First-principles data

We ran r2SCAN on the (100) surface plane of AgZn2GaSe4 in Pm (terminated by half a layer of Ag over Se and, on the other side, terminated by half a layer of Ag over Zn) and found that its mean E_surf is 0.36 J m-2 and its average of the principal surface stresses (mean of both faces, tension positive) is 0.5 N/m.
When the (0001) surface plane of calcium-intercalated graphite (CaC6) (terminated by Ca over 6 C and, on the other side, terminated by 6 C over Ca) is calculated with r2SCAN, the mean E_surf is 0.42 J m-2 and the average of the principal surface stresses (mean of both faces, tension positive) is 2.3 N/m.
We ran r2SCAN on the (100) surface plane of NbBe12 in I4/mmm (terminated by NbBe4 over Be and, on the other side, terminated by Be over Be and 4 Be) and found that its mean E_surf is 2.52 J m-2 and its average of the principal surface stresses (mean of both faces, tension positive) is 1.6 N/m.
We ran r²SCAN+rVV10 on the (010) surface of Cu2ZnSnTe3Se in Cm (ending in CuTe over CuTe and, on the other side, ending in ZnSnTeSe over CuTe) and found that its mean E_surf is 0.51 J m-2 and its average of the principal surface stresses (mean of both faces, tension positive) is 0.8 N/m.
We ran r2SCAN on the (100) surface plane of LaB6 in Pm-3m (terminated by La over B and, on the other side, terminated by B over 4 B) and found that its mean E_surf is 2.67 J m-2 and its average of the principal surface stresses (mean of both faces, tension positive) is -1.3 N/m.
We ran r2SCAN on the (0001) surface plane of Zr5AlPb3 in P63/mcm (terminated by Zr (out of Zr2Al) over Zr3Pb3 and, on the other side, terminated by ZrAl (out of Zr2Al) over Zr3Pb3) and found that its mean E_surf is 1.56 J m-2 and its average of the principal surface stresses (mean of both faces, tension positive) is 1.5 N/m.
When the (100) surface plane of Mg3Ir3Si8 in F-43m (terminated by 4 Si over MgIr2 and, on the other side, terminated by 2 Mg over 2 Si) is calculated with r2SCAN, the mean E_surf is 1.48 J m-2 and the average of the principal surface stresses (mean of both faces, tension positive) is -0.5 N/m.
When the (11-21) surface of MnFeSi in P-62m (ending in 2 Si over 2 Mn and, on the other side, ending in Si over Fe) is calculated with r2SCAN, the mean E_surf is 1.95 J m-2 and the average of the principal surface stresses (mean of both faces, tension positive) is 1.0 N/m.